Calculated properties

compound	space group	functional	result
Sc₃B₂AlN₆	Cm, monoclinic	DFT-PBEsol	unit-cell volume (24 atoms) 277.9 Å³; volume per atom 11.58 Å³
Au₂CuSn₃	Cm, monoclinic	PET-OMat-S (machine-learned potential)	volume of the conventional unit cell (24 atoms) 537.5 Å³
Mg₂PtO₄	Imma, orthorhombic	B3LYP	unit cell volume 315.3 Å³; number of formula units Z 4
Cr₃Mn	P4/mmm, tetragonal	DFT-r2SCAN	volume of the conventional unit cell (4 atoms) 54.00 Å³
Ta₂C	P3̄1m, trigonal	DFT-HSE06	volume of the unit cell (Z = 3) 123.4 Å³
BaCu₃Si	P4/nmm, tetragonal	DFT-r2SCAN	cell volume 190.1 Å³; number of formula units Z 2
LaMgAl₄	F4̄3m, cubic	DFT-HSE06	unit cell volume 501.4 Å³; number of formula units Z 4
CdTe	Pm-3m	DFT-PBEsol	conventional cell volume (Z = 1) 50.40 Å³; volume per atom 25.20 Å³
Cs₄CdGa₁₂Sb₆P₄	I4̄3m, cubic	DFT-r2SCAN	volume of the unit cell 1384 Å³; number of formula units Z 2
Zn₄InScO₇	P6₃/mmc, hexagonal	CHGNet 0.3.0 (machine-learned potential)	cell volume (26 atoms) 333.1 Å³
Sr₂Ag₁₅Zn₂	R3̄m, rhombohedral	DFT-r2SCAN	volume of the conventional unit cell (hexagonal axes) 1133 Å³; number of atoms in the cell 57
Ti₃AlO	Cmcm, orthorhombic	DFT-r2SCAN	cell volume V 274.0 Å³; number of formula units Z 4
LaWN₃	C2/m, monoclinic	DFT-PBEsol	unit cell volume (20 atoms) 313.2 Å³; volume per atom 15.66 Å³
Li2Eu2Fe15	R-3m	PBE+U	unit-cell volume (hexagonal axes, 57 atoms) 795.1 Å³
Ga₄As₃	R3̄m, rhombohedral	PET-OMat-S (machine-learned potential)	unit cell volume (hexagonal axes) 419.9 Å³; number of formula units Z 3; volume per atom 19.99 Å³
FePt3Pd12	P4/mmm	MACE-MPA-0 (machine-learned potential)	volume of the conventional unit cell 243.8 Å³; number of formula units Z 1